DFT results

According to HSEsol, Cs2SnBr2Cl4 in I4/mmm (remark: doubtful: it includes the strain energy of another functional's geometry) has an energy of mixing from Cs2SnCl6 and Cs2SnBr6 in the Fm-3m structure of 3.347 meV/atom.